HSE06+SOC gives electrons in Al7S10 (R32) a peak relaxation-time-normalized power factor at 300 K of 9.7 ×10¹⁰ W/(m K² s), a peak relaxation-time-normalized power factor at 600 K of 16 ×10¹⁰ W/(m K² s) and a peak relaxation-time-normalized power factor at 900 K of 18 ×10¹⁰ W/(m K² s).
r2SCAN+SOC gives holes in monoclinic Sb₂SeS₂ (No. 12) (remark: The undoped crystal's own electrons and holes change the coefficient by 10 μV/K or more up to 10¹⁸ per cm³ at 900 K, and the second set's often at heavier doping and lower temperature too. Those values hang on the gap, and on giving electrons and holes the same relaxation time. r2SCAN usually makes a gap too narrow. HSE06 gives these bands a gap of 1.36 eV) a peak relaxation-time-normalized power factor at 300 K of 10 ×10¹⁰ W/(m K² s), a peak relaxation-time-normalized power factor at 600 K of 25 ×10¹⁰ W/(m K² s) and a peak relaxation-time-normalized power factor at 900 K of 36 ×10¹⁰ W/(m K² s).